DFT results

1. inverse Heusler Fe2CoSi (space group F-43m): PBE0 unit cell volume (16 atoms) 186.4 Å³, volume per atom 11.65 Å³
2. Cu3AgPO2 (space group P-1): r2SCAN+rVV10 unit cell volume (Z = 6) 533.8 Å³
3. TbIrAl4Si2 (space group P4/mmm): DFT-PBE unit cell volume (Z = 1) 143.4 Å³, volume per atom 17.92 Å³
4. YScSb (space group P4/nmm): DFT-HSE06 unit cell volume (Z = 2) 152.7 Å³